DFT results

Compound  Symmetry  Functional  Reflectance trough wavelength [nm]  dip reflectance [%]
Sc2AgZn2  P4/mbm, #127  DFT (r2SCAN)  560  46